[HSEsol] ZrNbO4F [P2221]: magnetization M = 0.00 μB/atom
[PET-OMat-S (machine-learned potential)] Pt₂Pd₂V [P4/m, No. 83], superlattice period 1 + 1: ΔE_f = -0.32 eV atom⁻¹
[DFT (r2SCAN)] Zn₃Ba₂Si [Fmmm, No. 69]: unscreened Drude plasma energy = 2.41 eV, smallest eigenvalue of the unscreened plasma frequency tensor = 1.79 eV, lowest plasmon frequency = 9.89 eV, plasmonic figure of merit −ε′/ε″ at 633 nm = 0.42, solar-weighted absorptance of an optically thick sample = 47 %, daylight transmittance of a 10 nm film = 46 %
[DFT (r2SCAN)] In₂BiAsO₆ (0001) [R3, No. 146]: specific surface energy = 0.15 J m-2
[r2SCAN+rVV10] rhombohedral SbI3 [R-3]: electron effective mass m* = 1.00 m₀
[HSE06+D3] HfS₃ [P2₁/m, No. 11], +2% uniaxial strain parallel to [100] (remark: without LO-TO splitting): ω_max(Γ) = 554 cm⁻¹; vs experiment: unstrained HfS3 (ZrSe3 type, P21/m): highest zone-centre phonon 525 cm⁻¹ (Bu mode, S-S pair stretch, infrared transmission)
[r2SCAN+U] Fe13Ti7O30 [P1]: V/N = 10.4 Å3/atom
[DFT (PBEsol)] Al₂CuKSe₄ [I4̄, No. 82] (remark: doubtful): average ε_∞ = 7.056, zero-frequency electronic refractive index (directional average) = 2.656